Calculated properties

[DFT-r2SCAN] Rb2Sn2O3 in R-3m: cell volume (hexagonal axes, Z = 3) = 489.2 Å³, volume per atom = 23.30 Å³
[rSCAN] Ti4RuPtSi4 in C2/m: volume of the unit cell (20 atoms) = 296.5 Å³
[r2SCAN+rVV10] LaOPPt in C2/m, #12: volume of the unit cell (Z = 16) = 1116 Å³, volume per atom = 17.43 Å³
[rev-vdW-DF2] ordered Hf0.8Zr0.2S2 in P-3m1, #164: unit cell volume (15 atoms) = 330.6 Å³, volume per atom = 22.04 Å³
[DFT-r2SCAN] Co3Pt in Imm2, #44: unit-cell volume (Z = 2) = 96.48 Å³, volume per atom = 12.06 Å³
[HISS] CdSTe3Zn3 in Amm2, #38: cell volume V = 440.8 Å³, number of formula units Z = 2
[DFT-r2SCAN] K2N2O5 in Pmn21, #31: unit cell volume = 304.0 Å³, number of formula units Z = 2, volume per atom = 16.89 Å³
[DFT-r2SCAN] Al3Si2Y2 in C2/m, #12: conventional cell volume = 266.4 Å³, number of atoms in the cell = 14
[DFT-r2SCAN] CaCu4Al8 in I4/mmm: volume of the unit cell = 392.6 Å³, number of formula units Z = 2
[DFT-PBEsol] AlFeLa2O6 in Fm-3m, #225: unit cell volume = 428.5 Å³, number of formula units Z = 4
[DFT-PBE] Ga2Al3P4As in R3m: volume of the unit cell (hexagonal axes) = 641.8 Å³, number of formula units Z = 3, volume per atom = 21.39 Å³
[MACE-MPA-0 (machine-learned potential)] RbScGeCl6 in P312: volume of the unit cell (9 atoms) = 296.8 Å³
[MACE-MPA-0 (machine-learned potential)] Ca2O6Sc3 in C2/m, #12: unit cell volume = 293.8 Å³, number of atoms in the cell = 22
[rVV10] F2O2Te in P4/mmm, #123: unit-cell volume = 94.25 Å³, number of formula units Z = 1
[DFT-r2SCAN] Al3O13SbSiTi2 in P3, #143: conventional cell volume (20 atoms) = 225.4 Å³, volume per atom = 11.27 Å³
[DFT-PBEsol] Co2GeRhY2 in C2/m, #12: unit-cell volume (12 atoms) = 190.3 Å³